Simulation summary

We ran rVV10 on rhombohedral Hf3Se5Te (No. 146) and found that its ΔEf is -1.19 eV atom⁻¹.
We ran MACE-MPA-0 (machine-learned potential) on tetragonal SrTiSb (No. 139) (-0.5% (110) biaxial strain) (remark: without LO-TO splitting) and found that its highest phonon wavenumber at q = 0 (without LO–TO splitting) is 164 1/cm.